DFT results

| Crystal | Symmetry | Functional | Bulk modulus [GPa] |
|---|---|---|---|
| Fe₅B₆ | Cmmm | r²SCAN | 237 |